{"compound": "trigonal BaMg2Bi2(0001) on top of cubic C(111)", "method": "r²SCAN+rVV10", "shortest interatomic distance across the interface [Å]": 2.22}
{"compound": "tetragonal Ba2LiAg3Sn4", "space_group": "P-4m2", "method": "GGA-PBEsol", "volume per atom [Å3/atom]": 25.8}
{"compound": "tetragonal Zn4MnTe4Se", "space_group": "I-4", "method": "HSE", "calculated band gap E_g [eV]": 2.44}
{"compound": "1L-PbBi2Te4/1L-WS2", "method": "r²SCAN+rVV10", "interlayer adhesion energy [meV Å⁻²]": 15.38, "vdW gap width [Å]": 3.502}